Computed values

AcHLiSb (space group P3m1, no. 156)
functional: DD-r2SCANH with spin-orbit coupling
DD-r²SCANH E_g(min. direct) − E_g(fundamental): 0.00 eV